Computed values

formula  space group  case  functional  lowest zone-centre optic mode frequency (negative when imaginary) [1/cm]
ZnRh2Ga  Fm-3m  -  DFT-PBEsol  188.0
trigonal MgCdSnS3  #156  biaxial ε_∥ = -0.5%, (11-20) plane  DFT-PBEsol  67.62
Cu2ZrAs2  P-3m1  -  DFT-HSE06  86.00
monoclinic As4Se3Te3  #8  -3% biaxial strain in (100), no Poisson relaxation  rVV10  36.41
orthorhombic ZnAsS  #31  -  SevenNet-l3i5 (machine-learned potential)  34.65
hexagonal Nb2PbC  #194  with the lattice vectors of Nb2GaC  DFT-PBEsol  68.97
TiN  -  biaxial ε_∥ = +1%, (111) plane  DFT-r2SCAN  505.2
trigonal Ru2NiAl3  #164  biaxial ε_∥ = +3%, (0001) plane  DFT-HSE06  180.4